First-principles data

Within rVV10, SnMn2S6 (P-3m1) is found to have a formation energy of -0.59 eV/atom. Within r2SCAN+rVV10, C6H10Cu4I4N8S2 (P-1, no. 2) is found to have a hole density of states mass of 7.8 m_e, an effective density of valence states at 300 K of 5.5e+20 per cm³ and a distance to the next valence band of 0.16 eV. Within r2SCAN meta-GGA, Ge2Ir2Tb (P4/nmm, no. 129) is found to have a vibrational free energy (50 K) of 26 meV/atom, a vibrational free energy (100 K) of 21 meV/atom, a vibrational free energy (200 K) of -2 meV/atom, a vibrational free energy (298 K) of -36 meV/atom, a vibrational free energy (600 K) of -184 meV/atom and a vibrational free energy (1000 K) of -439 meV/atom. Within r2SCAN+U, LaCu2O4 (C2/m) is found to have a density of 5.91 g/cm³. Y2Se3 (Pnma) (start: r²SCAN) was studied in GW (G0W0 from r2SCAN), where its theoretical band gap equals 1.44 eV. gallium niobate (C2/m, no. 12) (-1.5% biaxial strain parallel to (001)) was studied in r2SCAN+D3(BJ)-ATM, where its energy relative to the unstrained cell equals 6.548 meV/atom and its mean in-plane stress, positive in tension equals -5.749 GPa. Within HSE06 hybrid DFT, Ca2ZrO4 (I4/mmm) is found to have a theoretical smallest direct gap of 4.976 eV. V_O in xenotime terbium phosphate was studied in r2SCAN with HSE06 band edges (remark: further charges may be stable), where its zero phonon line (electron capture at charge +2) equals 4.90 eV, its relaxation energy (electron capture at charge +2) equals 3.07 eV, its mean phonon energy (electron capture at charge +2) equals 26 meV, its lower bound on the Huang Rhys factor (electron capture at charge +2) equals 119.4, its classical barrier to nonradiative capture (electron capture at charge +2) equals 0.27 eV and its emission peak if radiative (electron capture at charge +2) equals 1.83 eV. Within r2SCAN with HSE06's shift, Y2O3-HfO2-Ta2O5 glass (molar ratio 37:55.1:8) (remark: a learned potential made the glass) is found to have a theoretical Tauc gap of 5.34 eV and a refractive index at 633 nm of 2.021. ordered Cs0.5Rb0.5Te (Pmc2_1, no. 26) (+2% biaxial strain parallel to (001)) was studied in PET-OMat-S+D3(BJ) (machine-learned potential), where its volume equals 42.3 Å³/atom. Within HSE06 hybrid DFT, CdSe4SnZn (I-4, no. 82) (-1% biaxial strain parallel to (001)) is found to have a theoretical band gap of 1.80 eV. Cd2Mg2SeTe3 (P-4m2, no. 115) was studied in DD-r2SCANH with spin-orbit coupling, where its excess of the least direct gap over the band gap by DD-r2SCANH equals 0.00 eV. Within DFT (PBEsol), SrAg2GaAl (Imm2) is found to have a lowest optical phonon at the zone centre (negative if imaginary) of 47.12 cm⁻¹. Within r2SCAN+rVV10, Cl5Cu2Fr2 (Imma, no. 74) is found to have a net magnetic moment of 0.07 μB/atom. CGe4 (C2/m, no. 12) was studied in DFT (PBEsol), where its transverse speed of sound in a polycrystal equals 3.410 km/s and its elastic Debye temperature equals 428.9 K. Within r2SCAN+rVV10, C19H12ClN3O (P-1, no. 2) is found to have a formation energy of -0.02 eV/atom. Hf2Co3IrIn2 (Pn-3m) (u: 6.1, double counting: fixed, bands: r2scan, kelvin: 600) was studied in r2SCAN+DMFT at 600 K with U = 6.1 eV and a fixed double counting, where its magnetic ions' share of the states at the poorer edge of the gap by DMFT, taken as 0 if there is no gap or a wide band sets it equals 0.00 %. ZnSiN2 (I-42d) was studied in r2SCAN meta-GGA (remark: signs depend on the cell's orientation), where its piezoelectric strain coefficient (d14) equals 2.4 pC/N and its piezoelectric strain coefficient (d36) equals 1.8 pC/N. La2O6SnSr (R3, no. 146) was studied in r2SCAN meta-GGA, where its bulk modulus equals 106 GPa. Within r2SCAN meta-GGA, Mg3Ni4Ti (P4/mmm, no. 123) is found to have a nearest neighbours (Ti–Ni) of 2.51 Å and a nearest neighbours (Mg–Ni) of 2.62 Å. CoF8Na3Tl3 (R-3m, no. 166) was studied in r2SCAN+U, where its volume equals 16.6 Å³/atom. Al6CaIr (P4/mmm, no. 123) was studied in r2SCAN meta-GGA, where its electrons per atom (filled shells, Ir 5d) equals 8.3, its band centre from the Fermi level (filled shells, Ir 5d) equals -3.20 eV, its electrons per atom (filled shells, Al 3p) equals 2.3 and its band centre from the Fermi level (filled shells, Al 3p) equals -3.21 eV. Mg3Zr2O7 (Cmcm) was studied in r2SCAN meta-GGA, where its formation energy equals -3.18 eV/atom. Sc6Ni5Cu (Cmmm) was studied in r2SCAN meta-GGA, where its formation energy equals -0.43 eV/atom.